Simulation summary

| crystal | space group | theory | result |
|---|---|---|---|
| TaRhP | Pnma | r²SCAN | cell volume V (Z = 4) 168.7 Å³ |
| SnTeO₄ | C2 | r²SCAN+rVV10 | unit-cell volume 2059 Å³; number of formula units Z 26 |
| Ag₂WO₄ | Fmm2 | HSE | unit cell volume 404.3 Å³; number of atoms in the cell 28 |
| Hg₂SSe | Pmn2₁ | PET-OMat-S (machine-learned potential) | unit cell volume 231.0 Å³; number of formula units Z 2; volume per atom 28.87 Å³ |